Computed values

DFT (PBE) gives ErCo2P [Pnma] a unit-cell volume (Z = 4) of 223.7 Å³.
DFT (PBEsol) gives BaAgBi [P63/mmc] a unit-cell volume (Z = 2) of 192.3 Å³.
r2SCAN meta-GGA gives Hg6S2SeTe3 [P3m1] a volume of the unit cell of 376.2 Å³ and a number of atoms in the cell of 12.
DFT (PBEsol) predicts that Ti2NbCN2 [P3m1] has a volume of the unit cell of 59.46 Å³ and a number of atoms in the cell of 6.
r2SCAN meta-GGA gives YMn4Au3 [P4/nmm] a unit cell volume (Z = 2) of 286.1 Å³.
SCAN+rVV10 predicts that CdZnTe2 [I-42d] has a unit cell volume (16 atoms) of 495.0 Å³ and a volume per atom of 30.93 Å³.
DFT (PBE) gives Cd3ZnSe4 [Cm] a unit-cell volume of 895.4 Å³ and a number of formula units Z of 4.
MACE-MPA-0 (machine-learned potential) predicts that Ca2BiTaO6 [Fm-3m] has a unit cell volume of 627.6 Å³, a number of atoms in the cell of 40 and a volume per atom of 15.69 Å³.
r2SCAN meta-GGA predicts that YAg3 [I4/mmm] has a conventional cell volume (8 atoms) of 161.0 Å³ and a volume per atom of 20.13 Å³.
HISS gives In2Ga3Ge [Pm] a unit cell volume of 127.2 Å³ and a number of atoms in the cell of 6.
r2SCAN meta-GGA predicts that In3AlSbAs3 [Amm2] has a cell volume V of 457.9 Å³ and a number of atoms in the cell of 16.
r²SCAN+U gives CaCrP2O7 [P2_1/c] a unit-cell volume (44 atoms) of 528.4 Å³.